Computed values

Formula	Space group	Method	ω$_p$ [eV]	Root-mean-square Fermi velocity [×10⁵ m/s]	Product of electrical resistivity ρ and carrier mean free path λ [×10⁻¹⁶ Ω m²]	Plasma frequency along the direction where it is lowest [eV]	ħω_p (max) [eV]	Resistivity scaling figure of merit ρλ for the best axis [×10⁻¹⁶ Ω m²]
AuIrMg$_2$	#123	r2SCAN	5.55	9.44	15.9	5.29	6.02	15.4
CaMgAg	C2/m	r2SCAN	5.03	6.92	14.6	4.19	5.65	12.3
V2WCr3	Cmmm	r2SCAN	5.87	4.87	7.80	5.51	6.25	6.89
Ni$_2$CoY$_2$	#71	r2SCAN	2.68	2.76	20.7	2.30	3.07	17.6
Sn$_8$AgSr$_2$	#123	r2SCAN	5.23	8.23	15.9	4.84	5.42	15.3
Zn$_2$Rh$_2$La$_3$Si$_4$	#71	r2SCAN	3.03	3.76	22.0	2.65	3.37	17.7
ZnAuCu$_6$	#187	r2SCAN	7.65	10.1	8.82	7.45	8.02	8.34
Ca2MgAg3Al4	P-4m2	r2SCAN	6.09	8.07	11.0	5.46	6.37	9.85
BaPd2In2	I4/mmm	r2SCAN	4.50	6.87	17.5	3.99	4.74	15.6
AlNi$_3$Y$_2$	#194	r2SCAN	3.43	3.14	14.0	2.93	4.27	9.54
BaCaNi	C2/m	r2SCAN+rVV10	2.34	3.07	29.4	2.20	2.42	26.9
Al$_4$La$_3$Ge$_6$	#164	r2SCAN	3.60	5.74	24.0	0.91	4.36	16.5